Cu2SiSe3 (space group Cc, no. 9) | HSE | cell volume V: 505.9 Å³ | number of formula units Z: 4
L12 LaPd3 (space group Pm-3m, no. 221) | GGA-PBE | volume of the unit cell: 75.72 Å³ | number of atoms in the cell: 4 | volume per atom: 18.93 Å³
RaNi2Sb2 (space group C2/m) | r2SCAN+rVV10 | cell volume V: 240.2 Å³ | number of atoms in the cell: 10
indium(I) oxide (space group Pn-3m, no. 224) | AM05 | volume of the unit cell: 131.9 Å³ | number of atoms in the cell: 6
BaNiO3 (space group P63mc) | GGA-PBE | volume of the conventional unit cell: 136.8 Å³ | number of formula units Z: 2 | volume per atom: 13.68 Å³
cadmium telluride | WC | volume of the conventional unit cell (Z = 4): 271.4 Å³
Ca2CdO3 (space group C2/m) | HSE | unit cell volume: 326.0 Å³ | number of formula units Z: 4
Heusler Ni2ZrAl | PBE0 | unit cell volume (Z = 4): 225.0 Å³
Pb2BiNbO6 (space group C2/m) | r²SCAN | unit-cell volume (Z = 2): 301.0 Å³ | volume per atom: 15.05 Å³
Ag4TeO5 (space group I4/m, no. 87) | r²SCAN | volume of the unit cell: 275.0 Å³ | number of atoms in the cell: 20
Sr3LaCu2Al2O10 (space group P2_1, no. 4) | r²SCAN | volume of the unit cell (Z = 2): 471.2 Å³
Sc4AlInN6 (space group Cmmm, no. 65) | PBE+rVV10L | cell volume: 270.9 Å³ | number of formula units Z: 2
FeVOF6 (space group Cmc2_1, no. 36) | r2SCAN+rVV10 | conventional cell volume: 491.0 Å³ | number of formula units Z: 4
Rb2Pd4U6S17 (space group P4/mnc, no. 128) | r²SCAN | cell volume V (Z = 2): 1389 Å³
Gd2SeCl4 (space group C2/c, no. 15) | PBE+U | volume of the unit cell: 718.5 Å³ | number of formula units Z: 4 | volume per atom: 25.66 Å³
alpha-lithium aluminum oxide | DFT-LDA | volume of the unit cell (hexagonal axes, Z = 3): 93.39 Å³
Zr5Sn (space group Cmmm) | r²SCAN | cell volume V (12 atoms): 272.6 Å³ | volume per atom: 22.72 Å³
K4Au5Sn (space group Cm) | r²SCAN | cell volume V (20 atoms): 572.4 Å³
uvarovite (Ca3Cr2Si3O12) | optB86b-vdW | unit-cell volume: 1738 Å³ | number of formula units Z: 8 | volume per atom: 10.86 Å³
B3SbAs2 (space group Imm2, no. 44) | GGA-PBEsol | volume of the conventional unit cell (12 atoms): 179.7 Å³
TaHf2C3 (space group P-3m1) | PET-OMat-S (machine-learned potential) | unit-cell volume: 72.24 Å³ | number of atoms in the cell: 6 | volume per atom: 12.04 Å³
GaAl4Sb5 (space group Cm, no. 8) | r2SCAN+rVV10+SOC | conventional cell volume: 580.9 Å³ | number of formula units Z: 2
Ta3Nb4Sn (space group P4/mmm, no. 123) | r²SCAN | unit cell volume (8 atoms): 147.6 Å³
ZrRuO4 (space group I4_1md, no. 109) | GGA-PBEsol | unit cell volume: 276.4 Å³ | number of formula units Z: 4